Computed values

RPBE run on Ti2C (space group Fd-3m), (100) surface (remark: on (100), next to Ti) finished: RPBE dissociative adsorption energy of H2 (adjacent fragments) = -1.72 eV